DFT-r2SCAN run on orthorhombic Al4Zn2Ca (Cmmm, no. 65) finished: W_adh with Cu(001) (DFT, r²SCAN) = 2.24 J m⁻², γ_int with Cu(001) (r2SCAN) = 0.44 J m⁻², wetting ratio W_ad/2γ with Cu(001) (r²SCAN) = 0.641